Formula & Space group & System & Method & Lowest q = 0 optical phonon frequency ν_opt (minus sign if imaginary) [cm⁻¹] \\
\hline
B2 CoAl & Pm-3m & under +4.5% shear between [001] and [110] & LDA & 318.4 \\